Calculations on trigonal CsPd3TlPb4 (#156) with r²SCAN yield a total magnetization per formula unit of 0.00 μB.
With r²SCAN+rVV10, we obtain for hexagonal Ti5ZnSb3 (#193) a total magnetization per formula unit of 0.00 μB.
With r²SCAN+U+rVV10, we obtain for RbBa2Cr2F11 (I4/mmm) a total magnetization per formula unit of 0.00 μB.
Calculations on tetragonal PdPt2Se3 (#135) with HSE06 yield a total magnetization per formula unit of 0.00 μB.
Calculations on orthorhombic Ta4FeC2 (#63) with r²SCAN yield a total magnetization per formula unit of 1.42 μB.
With PBE+U, we obtain for monoclinic Ca2FeSbO6 (#11) a total magnetization per formula unit of 0.00 μB.
Calculations on rhombohedral LuFeO3 (#161) with r²SCAN+U yield a total magnetization per formula unit of 0.00 μB.
Calculations on VFeB (P-62m) with r²SCAN yield a total magnetization per formula unit of 0.00 μB.
With r²SCAN, we obtain for Ni2Pd5Cu (I4/mmm) a total magnetization per formula unit of 0.00 μB.
Calculations on Sr11CaLu24O48 (Imm2) with r²SCAN yield a total magnetization per formula unit of 0.00 μB.
Calculations on alpha-Sn2P2O7 with r²SCANh yield a total magnetization per formula unit of 0.00 μB.
With r²SCAN, we obtain for tetragonal Cs4Mg3Br4Cl6 (#139) a total magnetization per formula unit of 0.00 μB.
With r²SCAN, we obtain for hexagonal BaSiO3 (#194) a total magnetization per formula unit of 0.00 μB.
Calculations on orthorhombic Nb2MnNi6As4 (#31) with PBE yield a total magnetization per formula unit of 0.00 μB.
Calculations on D03 Fe3Si with PBEsol yield a total magnetization per formula unit of 4.83 μB.
Calculations on MgCo3O4 (P3m1) with RPBE (remark: doubtful; another spin order may be lower) yield a total magnetization per formula unit of 8.89 μB.
Calculations on monoclinic Fe2Co5 (#12) with SOGGA yield a total magnetization per formula unit of 11.85 μB.
Calculations on rhombohedral NiPd (#166) with PBEsol yield a total magnetization per formula unit of 1.05 μB.
Calculations on tetragonal SrMnAsF (#129) with r²SCAN+rVV10 yield a total magnetization per formula unit of 0.00 μB.
With r²SCAN, we obtain for orthorhombic Li4CaGa (#74) a total magnetization per formula unit of 0.00 μB.
Calculations on KPb3(B3O6)(SO4)2 (P3) with r²SCAN+rVV10 yield a total magnetization per formula unit of 0.00 μB.
Calculations on monoclinic Sr4Sb2Se (#9) with r²SCAN+rVV10 yield a total magnetization per formula unit of 0.00 μB.
With r²SCAN+rVV10, we obtain for monoclinic PbTiO4 (#7) a total magnetization per formula unit of 0.00 μB.
With HSE06, we obtain for Mn3Se2S4 (P3m1) (remark: the magnetic order is undecided) a total magnetization per formula unit of 9.0 μB.